compound, symmetry, system, theory, result, measured
Sr3LaP3 (100) surface, P213, "terminated by a half-occupied layer of P, with SrLa beneath", r²SCAN+rVV10, energy of filled surface states above the top of the valence band 0.12 eV; energy separation of unfilled surface states below the conduction-band bottom 0.12 eV; mean in-plane tensile surface stress 0.4 N/m, -
Mn2B, I4/mcm, -, r2SCAN, a-axis lattice constant 5.022 Å; c 4.070 Å; theoretical density 7.811 g/cm³; average nearest-neighbor distance 2.110 Å, "a = 5.149, c = 4.209 Å (tetragonal), density = 7.2 g/cm³ (CuAl2 type, directly measured, not X-ray, direct density measurement)"
Ba4Hf3TiO12, Amm2, -, r2SCAN, mean Bader basin volume V_Bader of Ba 21.9 Å³; mean Bader basin volume V_Bader of Hf 9.7 Å³; mean Bader basin volume V_Bader of Ti 7.3 Å³; mean Bader basin volume V_Bader of O 13.4 Å³, -
antiperovskite Ca3BiN, Pm-3m, no spin, r²SCAN+rVV10, calculated direct band gap 0.69 eV, -
PtSe2, Cmcm, -, r2SCAN, mean Bader basin volume V_Bader of Pt 18.7 Å³; mean Bader basin volume V_Bader of Se 21.0 Å³, -
Ba2LaSbO6, Fm-3m, -, r²SCAN+D3(BJ), lowest zone-center optical phonon frequency (negative if imaginary) -113.1 cm⁻¹; mean electronic dielectric constant ε∞ 3.997; zero-frequency electronic refractive index (directional average) 1.999; Δn (ne − no) 0.000, -
K3Ba3IrO8, R-3m, -, r2SCAN, orbital-resolved DOS at EF for Ba 5d (eV⁻¹ per Ba atom) 0.047; orbital-resolved DOS at EF for Ir 5d (eV⁻¹ per Ir atom) 1.94; orbital-resolved DOS at EF for O 2p (eV⁻¹ per O atom) 0.87, -
CaSnTe2, P4/nmm, "temperature: 300, bands: hse06, carriers: holes, doping: 19", "strained cells' levels (r²SCAN, without spin-orbit coupling)", hole deformation potential 3.3 eV, -
Al5NP3As, Imm2, "(100) surface, 3.8 Å film", PET-OMat-S (machine-learned potential), surface energy per unit area 0.65 J/m2, -
Ta5Mo3, P4/mmm, -, r2SCAN, NN Ta–Mo separation 2.76 Å, -
MgAu2In, Pm, -, r2SCAN, bandwidth of hyperbolic dispersion 0.00 eV; ⟨ε2^inter⟩ (800–2500 nm) 41, -
Ba6As2PTe, P21/c, -, HSE06, calculated bandgap 0.00 eV, -